DFT results

| formula | symmetry | functional | remark | total spin moment [μB/formula unit] |
|---|---|---|---|---|
| MnNi2Li | Fm-3m | PBEsol+SOC | - | 4.11 |
| Cu3In9Se14 | P1 | r2SCAN meta-GGA | - | 0.00 |
| Li₂MgH₄ | Pbam | r2SCAN+rVV10 | - | 0.00 |
| Lu₂RuO₅ | C2/m | HSE06 hybrid DFT | - | 0.00 |
| PdTl₂ | I4/mcm | r2SCAN meta-GGA | - | 0.00 |
| KSr₂RuO₅ | Immm | DFT (PBEsol) | not the ground state | 2.40 |
| NdPt₂Si₂ | I4/mmm | DFT (PBEsol) | another spin order may be lower | 3.39 |
| antiperovskite Mn3AgN | Pm-3m | r2SCAN meta-GGA | - | 10.96 |